Calculated properties

## D022 NbAl3 (space group I4/mmm)
HSE06+SOC results
undoped electrical conductivity over relaxation time along the a axis at 300 K: 51 ×10¹⁸ per Ω m s
undoped electrical conductivity over relaxation time along the a axis at 600 K: 52 ×10¹⁸ per Ω m s
undoped electrical conductivity over relaxation time along the a axis at 900 K: 52 ×10¹⁸ per Ω m s
ratio of c-axis electrical conductivity to relaxation time at 300 K without doping: 52 ×10¹⁸ per Ω m s
ratio of c-axis electrical conductivity to relaxation time at 600 K without doping: 58 ×10¹⁸ per Ω m s
ratio of c-axis electrical conductivity to relaxation time at 900 K without doping: 65 ×10¹⁸ per Ω m s